Computed values

CsKAgGaCl6 (P42/mmc); DFT-PBEsol; unit-cell volume (Z = 2): 518.0 Å³; volume per atom: 25.90 Å³
Au1 Te1 Tl1 (Pbca); DFT-r2SCAN; unit cell volume: 760.8 Å³; number of formula units Z: 8
Cs2NaEuBr6 (Fm-3m); r2SCAN+rVV10; cell volume: 1445 Å³; number of formula units Z: 4
VS2 (I-4m2); DFT-r2SCAN; volume of the unit cell: 438.5 Å³; number of formula units Z: 8; volume per atom: 18.27 Å³
yttrium(III) selenide (Fddd); PET-MAD-S 1.6 (machine-learned potential); volume of the conventional unit cell (80 atoms): 2315 Å³
O2 Tl2 Zn1 (Ibam); DFT-r2SCAN; cell volume V: 386.4 Å³; number of atoms in the cell: 20; volume per atom: 19.32 Å³
Ge12 Pb1 Si3 (P3m1); DFT-HSE06; volume of the unit cell (Z = 1): 372.6 Å³
TeO3 (Cmcm); r2SCAN+rVV10; unit cell volume: 203.4 Å³; number of atoms in the cell: 16
Al8 Tb1 V4 (I4/mmm); DFT-PBE; unit cell volume (26 atoms): 433.2 Å³
La1 O12 Pb3 Ta3 (R3m); SevenNet-0 (machine-learned potential); cell volume (hexagonal axes): 775.5 Å³; number of formula units Z: 3; volume per atom: 13.61 Å³
Al1 In2 Mg1 (I-4m2); TM; unit-cell volume (8 atoms): 170.3 Å³
kesterite CZTSe; PET-MAD-S 1.6 (machine-learned potential); cell volume: 370.9 Å³; number of atoms in the cell: 16; volume per atom: 23.18 Å³
Mg1 Pt1 Sr1 (Pnma); DFT-r2SCAN; cell volume (12 atoms): 288.4 Å³
Yb2O2S (P-3m1); DFT-PBEsol; unit cell volume (5 atoms): 75.17 Å³
F2 I2 O6 Sn1 (P21); r2SCAN+rVV10; unit-cell volume (Z = 2): 318.6 Å³; volume per atom: 14.48 Å³
Cs2 Pt3 S4 (Fmmm); RPBE (remark: doubtful: it relaxed to a cell whose proportions differ from the given one's by over 8%); unit cell volume: 1138 Å³; number of atoms in the cell: 36
hematite (ferric oxide); DFT-HSE06; cell volume V (hexagonal axes, Z = 6): 300.9 Å³
Cr1 O6 V3 (R3); r2SCAN+U; unit-cell volume (hexagonal axes): 301.8 Å³; number of formula units Z: 3
Bi1 Cu2 O3 (P21/c); DFT-HSE06; cell volume: 327.9 Å³; number of atoms in the cell: 24
Al2 Ni1 Pt1 (Pmmm); DFT-PBE; cell volume V: 53.72 Å³; number of atoms in the cell: 4
Y6LuScO2 (Fm-3m); HSEsol; volume of the unit cell: 913.5 Å³; number of atoms in the cell: 40
Ac1 Nb1 O4 (I41/a); r2SCAN+rVV10; unit-cell volume (Z = 4): 362.6 Å³
Al3 P4 Sb1 (P3m1); SG4; volume of the conventional unit cell (8 atoms): 178.7 Å³
FeNiB2 (Pmn21); DFT-PBE; unit-cell volume: 63.34 Å³; number of formula units Z: 2; volume per atom: 7.917 Å³
B4C (P21/m); r2SCAN+rVV10; unit-cell volume: 216.0 Å³; number of atoms in the cell: 30
Ag2 Ni1 Pd1 (Pmmm); SevenNet-l3i5 (machine-learned potential); unit cell volume (Z = 1): 63.04 Å³
cubic zirconia (Fm-3m); vdW-DF3-opt2; unit cell volume (12 atoms): 131.8 Å³
TiTaMoAl5 (P4/mmm); PET-OMAD-S (machine-learned potential); conventional cell volume: 125.0 Å³; number of atoms in the cell: 8
Mo2TiCrN4 (Imma); DFT-PBEsol; cell volume V: 301.1 Å³; number of atoms in the cell: 32
Lu2ZrB6 (R-3m); PET-OMAD-S (machine-learned potential); unit cell volume (hexagonal axes): 281.9 Å³; number of formula units Z: 3
In1 P1 S4 (I-4); B3LYP; unit-cell volume: 328.2 Å³; number of atoms in the cell: 12
Fe3 Ir1 Sc2 (R-3m); DFT-r2SCAN; unit-cell volume (hexagonal axes, 18 atoms): 274.9 Å³